Simulation summary

WTe₂ (tungsten telluride) [R3m, #160] was studied in rev-vdW-DF2, where its calculated Eg (direct) equals 1.077 eV.